Simulation summary

AlBAs₂ (space group No. 160), -1% strain applied along the [11̄00] axis; PBEsol (remark: without LO-TO splitting); highest zone-center phonon frequency 632 cm-1
C10H4F3NO2S (space group P21/c), at 6 GPa; PET-OMat-S+D3(BJ) (machine-learned potential) (remark: without LO-TO splitting); highest zone-center phonon frequency 3284 cm-1
Na2S (space group P63/mmc); r²SCAN (remark: has imaginary modes; without LO-TO splitting); highest zone-center phonon frequency 281 cm-1
Sr₄GeSe₅ (space group No. 79); r2SCAN+rVV10 (remark: without LO-TO splitting); highest zone-center phonon frequency 190 cm-1
CuGaSnSe₄ (space group No. 82); r2SCAN+rVV10 (remark: without LO-TO splitting); highest zone-center phonon frequency 246 cm-1
BaCuP (space group No. 187); r²SCAN (remark: without LO-TO splitting); highest zone-center phonon frequency 234 cm-1
Cu₂HgSiS₄ (space group No. 121); PET-MAD-S 1.6+D3(BJ) (machine-learned potential) (remark: without LO-TO splitting); highest zone-center phonon frequency 497 cm-1
LiCu2BiS4 (space group I-42m), +1.5% biaxial strain in the (001) plane, other dimensions held; PET-MAD-S 1.6 (machine-learned potential) (remark: without LO-TO splitting); highest zone-center phonon frequency 353 cm-1
CrMoSi4C6 (space group P3m1); PBEsol (remark: without LO-TO splitting); highest zone-center phonon frequency 796 cm-1
RbHg₂GaTe₄ (space group No. 23); PET-OMAD-S+D3(BJ) (machine-learned potential) (remark: doubtful: it relaxed to a cell whose proportions differ from the given one's by over 8%; without LO-TO splitting); highest zone-center phonon frequency 214 cm-1
ordered GaP₀.₂As₀.₈ (space group No. 82); GFN1-xTB (tight binding) (remark: without LO-TO splitting); highest zone-center phonon frequency 302 cm-1
AlCr4Se8 (space group F-43m); r²SCAN (remark: without LO-TO splitting); highest zone-center phonon frequency 339 cm-1
Nb₄TiCN₄ (space group No. 187); PBEsol (remark: without LO-TO splitting); highest zone-center phonon frequency 686 cm-1
GaBr₂I (space group No. 12); r2SCAN+rVV10 (remark: without LO-TO splitting); highest zone-center phonon frequency 167 cm-1
SrPb₂As₂ (space group No. 164); PBEsol (remark: without LO-TO splitting); highest zone-center phonon frequency 128 cm-1
KLaO₂ (space group No. 160); PET-OMat-S (machine-learned potential) (remark: without LO-TO splitting); highest zone-center phonon frequency 398 cm-1